CaGa$_2$Pt in Cmcm by DFT (r2SCAN) => electronic density of states at the Fermi level N(E$_F$) 0.42 per eV per atom
GdTi2O5 in Pbam by r²SCAN+U => formation enthalpy -3.5 eV/atom
Ba$_3$In$_2$O$_9$Te in Immm by DFT (r2SCAN) => formation enthalpy -2.3 eV/atom
Ta2Re in I4/mmm by SevenNet-0 (machine-learned potential) => elastic stiffness constant C$_{44}$ 47.55 GPa, Poisson's ratio (Voigt–Reuss–Hill average) 0.427, isotropic aggregate V$_P$ 3.907 km/s, transverse elastic wave velocity in the polycrystal 1.394 km/s, θ$_D$^el 182.7 K